Computed values

Calculations on V4MnRu (Cmmm, No. 65) with r2SCAN yield a ΔEf of -0.26 eV per atom.
Calculations on Zr2VB4 (Immm, No. 71) with LDA yield a mean atomic volume of 10.5 A^3/atom.
Calculations on Cs2CuPdI5(101) surface (P4/mmm, No. 123) with r2SCAN yield a surface ionization potential (IP) of 4.95 eV.
With r2SCAN, we obtain for La2Pd3InSi4 (P-4m2, No. 115) a main component Vzz of the EFG tensor at La of 5.68 ×10²¹ V/m², an EFG asymmetry parameter η at the La site of 0.60, a size of the La NMR quadrupolar coupling CQ of 28.3 MHz, a highest nuclear quadrupole resonance frequency of lanthanum of 5.84 MHz, a main component Vzz of the EFG tensor at In of -6.99 ×10²¹ V/m² and an EFG asymmetry parameter η at the In site of 0.00.
With r2SCAN+rVV10 shifted to the HSE06 gap, we obtain for Cd4AsTe2I (I-42m, No. 121) a RI (long-wavelength limit) of 2.65, a high-frequency dielectric constant of 7.02, a RI at 589 nm of 2.96, a long-wavelength Δn of 0.008, a birefringence at 589 nm of 0.053 and an optical absorption edge at 1 μm⁻¹ (direct transitions only) of 1.56 eV.
Calculations on Sr3In4Pb (Cmcm, No. 63) with HSE06+SOC yield an undoped conductivity σ divided by scattering time τ at room temperature of 66 ×10¹⁸ per Ω m s, an undoped conductivity σ divided by scattering time τ at 600 K of 67 ×10¹⁸ per Ω m s and an undoped conductivity σ divided by scattering time τ at 900 K of 71 ×10¹⁸ per Ω m s.
Calculations on HfAgPtZn (I-4m2) (on the lattice of HfRhPtZn) with r2SCAN+SOC yield a density of states N(E) averaged over approximately EF ± 0.2 eV of 0.468 states/eV per atom and a ⟨vF⟩ of 4.146 10⁵ m/s.
With r2SCAN, we obtain for TiMnGe (Pnma) a plasma frequency ωp of 1.03 eV, an rms Fermi velocity ⟨v_F²⟩^(1/2) of 1.81 ×10⁵ m/s, a ρ0 × λ of 89.7 ×10⁻¹⁶ Ω m², an ωp,min of 0.75 eV, a ħω_p (max) of 1.23 eV and a resistivity × MFP along the best axis of 65.0 ×10⁻¹⁶ Ω m².